First-principles data

Compound & Theory & Interlayer distance at the interface [Å] \\
\hline
film of Ta (110) on α-cristobalite-type SiO$_2$ (001) & r2SCAN+rVV10 & 1.27 \\